r2SCAN+rVV10, harmonic gives monoclinic InLiO6Si2 [C2/c, monoclinic] an upper edge divided by lower edge of the lowest-frequency gap in the r2SCAN phonon spectrum (set to 1 without a gap) of 1.03, a zero-point energy (r2SCAN) of 89.2 meV/atom and a phonon entropy at 298 K calculated with r2SCAN of 151 J/(mol K).